DFT results

Compound, Space group, Functional, Result
CaMgCd4, P6/mmm, r2SCAN, cell volume (Z = 1) 142.6 Å³
Ag4SiGeS6, Cm, r2SCAN, cell volume 522.5 Å³; number of formula units Z 2